Simulation summary

PBEsol+DMFT gives V2CGe MAX phase a Sommerfeld constant of 8.096 mJ/(mol K²). Measurements on it find a Sommerfeld coefficient of 19 mJ/(mol K²) (MAX phase, low-temperature heat capacity). PBEsol+DMFT predicts that AlLaNi2As2 (#164) has a Sommerfeld constant of 1.488 mJ/(mol K²). PBEsol+DMFT gives Zr2Al3Ni (#166) a Sommerfeld constant of 14.496 mJ/(mol K²). PBEsol predicts that ordered Zr0.5Hf0.5N (#187) has a lowest ω_opt(Γ) (< 0 if imaginary) of 156.6 cm⁻¹, an α_V/3 (300 K) of 5.766 ppm/°C, a CTE perpendicular to c at 300 K of 5.386 ppm/°C, a linear expansion coefficient α_∥c at 300 K of 6.526 ppm/°C, a Grüneisen parameter at 300 K of 1.713 and a C_p at 300 K of 39.04 J/(mol K). PBEsol+DMFT predicts that Nb4W3 (0001) (#166) (t_film = 6.5 Å) has a Sommerfeld constant of 32.585 mJ/(mol K²). r²SCAN gives YZnF5 (#15) a S_vib(50 K) of 16.1 J/(mol K), a S_vib(100 K) of 55.3 J/(mol K), a S_vib(200 K) of 130.2 J/(mol K), a S_vib(298 K) of 186.9 J/(mol K), a S_vib(600 K) of 299.6 J/(mol K) and a S_vib(1000 K) of 386.4 J/(mol K). r²SCAN gives ScCoCuIn (#216) an energy above the convex hull of 46 meV atom⁻¹, a crystal binding energy relative to isolated atoms of 4.04 eV atom⁻¹, a N(E_F) of 0.43 per eV per atom, an unrenormalized Sommerfeld coefficient γ_0 of 4.00 mJ/(mol K²) and a ρ of 7.32 g/cm3. r²SCAN gives Sr5InAl2 (#140) an energy above the convex hull of 23 meV atom⁻¹, a crystal binding energy relative to isolated atoms of 2.60 eV atom⁻¹, a N(E_F) of 0.60 per eV per atom, an unrenormalized Sommerfeld coefficient γ_0 of 11.20 mJ/(mol K²) and a ρ of 3.28 g/cm3. r2SCAN, harmonic gives Ni3PtZn4 (#123) a vibrational entropy S_vib at 298 K (r2SCAN) of 260.8 J/(mol K). r²SCAN gives AgF3 (#62) a S_vib(50 K) of 10.4 J/(mol K), a S_vib(100 K) of 34.4 J/(mol K), a S_vib(200 K) of 78.4 J/(mol K), a S_vib(298 K) of 111.2 J/(mol K), a S_vib(600 K) of 175.6 J/(mol K) and a S_vib(1000 K) of 225.6 J/(mol K). r²SCAN gives TaCo4Au (#216) an energy above the convex hull of 25 meV atom⁻¹, a crystal binding energy relative to isolated atoms of 5.09 eV atom⁻¹, a N(E_F) of 0.97 per eV per atom, an unrenormalized Sommerfeld coefficient γ_0 of 13.68 mJ/(mol K²), a ρ of 13.3 g/cm3 and a spin-orbit-corrected formation energy per atom of -0.056 eV atom⁻¹. r²SCAN predicts that Ba2MgPd3As4 (#115) has an energy above the convex hull of 33 meV atom⁻¹, a crystal binding energy relative to isolated atoms of 3.85 eV atom⁻¹, a N(E_F) of 0.33 per eV per atom, an unrenormalized Sommerfeld coefficient γ_0 of 7.8 mJ/(mol K²) and a ρ of 7.00 g/cm3. PBEsol predicts that TaNiSi4 (#166) has a lowest ω_opt(Γ) (< 0 if imaginary) of 115.3 cm⁻¹, an α_V/3 (300 K) of 9.979 ppm/°C, a CTE perpendicular to c at 300 K of 12.01 ppm/°C, a linear expansion coefficient α_∥c at 300 K of 5.923 ppm/°C, a Grüneisen parameter at 300 K of 1.955 and a C_p at 300 K of 132.48 J/(mol K). r²SCAN gives RuPt2 (#164) an entropy S at T = 298.15 K of 113.31 J/(mol K). r²SCAN gives LiCuRu2O6 (#8) an energy above the convex hull of 110 meV atom⁻¹, a crystal binding energy relative to isolated atoms of 4.65 eV atom⁻¹, a N(E_F) of 0.27 per eV per atom, an unrenormalized Sommerfeld coefficient γ_0 of 6.5 mJ/(mol K²) and a ρ of 4.39 g/cm3. r²SCAN gives TaRuAu (I4mm) an energy above the convex hull of 68 meV atom⁻¹, a crystal binding energy relative to isolated atoms of 6.11 eV atom⁻¹, a N(E_F) of 0.09 per eV per atom, an unrenormalized Sommerfeld coefficient γ_0 of 0.63 mJ/(mol K²), a ρ of 16.24 g/cm3 and a spin-orbit-corrected formation energy per atom of -0.240 eV atom⁻¹. r²SCAN gives TaMnRuSn (#216) an isochoric heat capacity C_V at T = 50 K of 20.0 J/(mol K), an isochoric heat capacity C_V at T = 100 K of 57.6 J/(mol K), an isochoric heat capacity C_V at T = 200 K of 85.2 J/(mol K), an isochoric heat capacity C_V at T = 298 K of 92.8 J/(mol K), an isochoric heat capacity C_V at T = 600 K of 98.0 J/(mol K) and an isochoric heat capacity C_V at T = 1000 K of 99.2 J/(mol K). r²SCAN predicts that SrIn3 (#59) has an energy above the convex hull of 52 meV atom⁻¹, a crystal binding energy relative to isolated atoms of 2.68 eV atom⁻¹, a N(E_F) of 0.37 per eV per atom, an unrenormalized Sommerfeld coefficient γ_0 of 3.48 mJ/(mol K²) and a ρ of 6.13 g/cm3. PBEsol+DMFT predicts that NiGe (#198) has a Sommerfeld constant of 1.166 mJ/(mol K²). PBEsol+DMFT gives Zr2V2PtSe10 (#156) (keeping the Zr2Sn2PtSe10 lattice) a Sommerfeld constant of 134.77 mJ/(mol K²). r2SCAN+U gives CaV(BO3)2 (P-1) an isochoric heat capacity C_V at T = 50 K of 15 J/(mol K), an isochoric heat capacity C_V at T = 100 K of 55 J/(mol K), an isochoric heat capacity C_V at T = 200 K of 119 J/(mol K), an isochoric heat capacity C_V at T = 298 K of 157 J/(mol K), an isochoric heat capacity C_V at T = 600 K of 212 J/(mol K) and an isochoric heat capacity C_V at T = 1000 K of 234 J/(mol K). r2SCAN+rVV10 predicts that La4BiPSe2 (#10) has an energy above the convex hull of 53 meV atom⁻¹, a crystal binding energy relative to isolated atoms of 5.47 eV atom⁻¹, a N(E_F) of 0.43 per eV per atom, an unrenormalized Sommerfeld coefficient γ_0 of 8.16 mJ/(mol K²), a ρ of 6.59 g/cm3 and a spin-orbit-corrected formation energy per atom of -1.911 eV atom⁻¹. PBEsol+DMFT predicts that the (010) surface of VCr5 (Cmmm) (12.0 Å film) has a Sommerfeld constant of 15.246 mJ/(mol K²). r²SCAN predicts that Zr2Ni3As3 (Pnma) has an energy above the convex hull of 0.0 meV atom⁻¹, a crystal binding energy relative to isolated atoms of 5.10 eV atom⁻¹, a N(E_F) of 0.51 per eV per atom, an unrenormalized Sommerfeld coefficient γ_0 of 9.60 mJ/(mol K²) and a ρ of 7.88 g/cm3. harmonic phonons (r2SCAN+U, with PBEsol+U's Born charges) predicts that Cu2FeAlO4 (#164) has a harmonic lattice specific heat at T = 298 K at the r²SCAN+U level of 149.6 J/(mol K). r²SCAN predicts that Y12Co5Ge (Immm) has an energy above the convex hull of 24 meV atom⁻¹, a crystal binding energy relative to isolated atoms of 4.45 eV atom⁻¹, a N(E_F) of 0.49 per eV per atom, an unrenormalized Sommerfeld coefficient γ_0 of 20.7 mJ/(mol K²) and a ρ of 5.44 g/cm3. PBEsol+DMFT gives LaNiBi2 (#129) a Sommerfeld constant of 7.568 mJ/(mol K²). r²SCAN gives La4Cd3Tl (#166) an energy above the convex hull of 6 meV atom⁻¹, a crystal binding energy relative to isolated atoms of 3.05 eV atom⁻¹, a N(E_F) of 0.94 per eV per atom, an unrenormalized Sommerfeld coefficient γ_0 of 17.68 mJ/(mol K²), a ρ of 7.42 g/cm3 and a spin-orbit-corrected formation energy per atom of -0.434 eV atom⁻¹. r²SCAN predicts that TaRh2Zn (#225) has an energy above the convex hull of 50 meV atom⁻¹, a crystal binding energy relative to isolated atoms of 5.68 eV atom⁻¹, a N(E_F) of 0.67 per eV per atom, an unrenormalized Sommerfeld coefficient γ_0 of 6.28 mJ/(mol K²), a ρ of 12.87 g/cm3 and a spin-orbit-corrected formation energy per atom of -0.607 eV atom⁻¹. r²SCAN predicts that YMg4Co (Pmma) has an energy above the convex hull of 89 meV atom⁻¹, a crystal binding energy relative to isolated atoms of 2.60 eV atom⁻¹, a N(E_F) of 0.41 per eV per atom, an unrenormalized Sommerfeld coefficient γ_0 of 5.82 mJ/(mol K²) and a ρ of 3.13 g/cm3. PET-OMat, harmonic, at constant volume, on a structure that the potential relaxed and DFT didn't gives Nd2Tb4O8(O2) (#10) a MLIP harmonic C_V(298 K) of 330 J/(mol K). PBEsol+DMFT predicts that MnAl12 (#204) ((001) plane strained biaxially by -0.75%) has a Sommerfeld constant of 7.44 mJ/(mol K²).